Calculated properties

1. La2Pt2Si (Immm): r2SCAN Pt–Si nearest-neighbor distance 2.62 Å, La–Pt nearest-neighbor distance 3.09 Å